Task: estimate the r2SCAN meta-GGA result for orthorhombic BaGa$_{2}$O$_{4}$ (space group Cmc2$_{1}$).
Answer: rms displacement along one axis at 0 K (Ba) 0.038 Å, rms displacement along one axis at 0 K (Ga) 0.038 Å and rms displacement along one axis at 0 K (O) 0.061 Å

Task: estimate the r2SCAN meta-GGA result for monoclinic Mg(HSO$_{4}$)$_{2}$ (space group P2$_{1}$/c).
Answer: bulk modulus 37 GPa

Q: What does r2SCAN meta-GGA give for Mg2Al3CrS8 (space group R-3m) (at 300 K)?
A: The median free path (heat carriers) is 86 nm, the median speed (heat carriers) is 3.9 km/s and the median lifetime (heat carriers) is 17 ps.

Q: What does r2SCAN+rVV10 with HSE06 band edges give for V$_{Zn}$ in orthorhombic Ba$_{2}$ZnSb$_{2}$ (space group Ibam) (in the growth environment that most promotes this defect)?
A: The formation energy with Fermi level at valence band top (charge 0) is 1.00 eV, the formation energy with Fermi level at valence band top (charge -1) is 1.02 eV and the formation energy with Fermi level at valence band top (charge -2) is 1.10 eV.

Task: estimate the r2SCAN meta-GGA result for a neutral Ag vacancy in Ag2HfF6 (space group P-62m) (Ag-rich).
Answer: defect formation energy 1.55 eV

Q: What does r2SCAN meta-GGA give for Ba2Sn3Ge2 (space group C2/m)?
A: The quadrupole coupling size (Ge) is 8.59 MHz and the highest NQR line (Ge) is 1.42 MHz.

Task: estimate the r2SCAN meta-GGA result for tetragonal Ca$_{2}$Rh$_{3}$CuAs$_{4}$ (space group P$\bar{4}$m2).
Answer: interband ε2 (3 eV) 6.4 and interband ε2 (5 eV) 7.3

Q: What does r2SCAN+rVV10 with HSE06 band edges give for interstitial H in As2Se2S (space group C2/m)?
A: The zero phonon line (hole capture at charge -1) is 0.58 eV and the relaxation energy (hole capture at charge -1) is 0.48 eV.

Task: estimate the DFT-LDA result for rhombohedral Ga$_{4}$AlN$_{2}$As$_{3}$ (space group R3m) (biaxially strained by -0.5% in the (0001) plane).
Answer: density of states within about 0.2 eV of the Fermi level 0.117 states/eV per atom, energy relative to the unstrained cell 0.516 meV/atom and mean in-plane stress, positive in tension -0.915 GPa

Q: What does r2SCAN meta-GGA give for tetragonal CoPtGa$_{2}$ (space group P4/mmm)?
A: The states at Fermi level with spin-orbit coupling is 0.33 per eV per atom.

Task: estimate the HSE06 hybrid DFT result for interstitial N in HfO2 (space group Pca21) (remark: further charges may be stable).
Answer: zero phonon line (electron capture at charge 0) 3.23 eV and emission peak if radiative (electron capture at charge 0) 2.07 eV

Q: What does r2SCAN meta-GGA give for ScAgGe (space group Pnma)?
A: The absorption of a small sphere in water (400 to 700 nm) is 13 μm²/μm³ and the absorption of a small sphere in water (700 to 1350 nm) is 2.9 μm²/μm³.

Q: What does N12 give for monoclinic Nb$_{6}$Mo (space group C2/m)?
A: The density of states within about 0.2 eV of the Fermi level is 1.214 states/eV per atom.

Q: What does rVV10 give for monoclinic GeIBr$_{2}$ (space group C2/m) (at 2 GPa)?
A: The theoretical band gap is 1.42 eV.

Task: estimate the vdW-DF3-opt2 result for Nb2W3C2N3 (space group P3m1).
Answer: energy of formation -0.65 eV/atom

Q: What does r2SCAN meta-GGA give for tetragonal AgAu$_{5}$Zn (space group P4/mmm)?
A: The theoretical band gap with spin-orbit coupling is 0.00 eV.